{"compound": "Y4MgZn2Al", "space_group": "R-3m", "method": "DFT (r2SCAN)", "average Y Bader charge [e]": 1.35, "average Mg Bader charge [e]": 0.08, "average Zn Bader charge [e]": -1.81, "average Al Bader charge [e]": -1.87}
{"compound": "Pd6Cu3In", "space_group": "P21/m", "method": "DFT (r2SCAN)", "average Pd Bader charge [e]": -0.26, "average Cu Bader charge [e]": 0.25, "average In Bader charge [e]": 0.81}
{"compound": "AgZn(SeO4)2", "space_group": "No. 12", "method": "DFT (r2SCAN)", "average Ag Bader charge [e]": 1.16, "average Zn Bader charge [e]": 1.49, "average Se Bader charge [e]": 2.97, "average O Bader charge [e]": -1.07}
{"compound": "C15 ZrV2", "method": "DFT (r2SCAN)", "average Zr Bader charge [e]": 0.98, "average V Bader charge [e]": -0.49}
{"compound": "C12H18BrN4O3Re", "space_group": "No. 2", "method": "r²SCAN+rVV10", "average N Bader charge [e]": -1.00, "average H Bader charge [e]": 0.12, "average Re Bader charge [e]": 1.55, "average C Bader charge [e]": 0.39, "average O Bader charge [e]": -1.22, "average Br Bader charge [e]": -0.74}